DFT results

| Formula | Symmetry | Theory | Result |
|---|---|---|---|
| ordered Nb<sub>0.5</sub>Ta<sub>0.5</sub>Ge | P4/mmm | LDA | cell volume (4 atoms) 69.40 Å³ |
| BaSrLaHfO<sub>6</sub> | Cm | MACE-MPA-0 (machine-learned potential) | cell volume (20 atoms) 330.9 Å³ |
| orthorhombic EuMnO<sub>3</sub> | - | AM05 | cell volume (20 atoms) 217.4 Å³; volume per atom 10.87 Å³ |
| ZrNb | P4/nmm | SOGGA | cell volume (Z = 2) 78.67 Å³ |